Calculated properties

We ran MACE-MPA-0 (machine-learned potential) on BrClInK [P4mm] and found that its volume of the conventional unit cell is 123.8 Å³ and its number of formula units Z is 1.